Simulation summary

| formula | symmetry | functional | remark | result |
|---|---|---|---|---|
| GaMg2N4P | Pmn21, No. 31 | TM | doubtful: the cell isn't fully relaxed | volume of the unit cell (16 atoms) 175.7 Å³ |
| Cd3Hg2Te5 | I-4m2, No. 119 | GGA-PBEsol | - | volume of the unit cell 691.1 Å³; number of formula units Z 2; volume per atom 34.55 Å³ |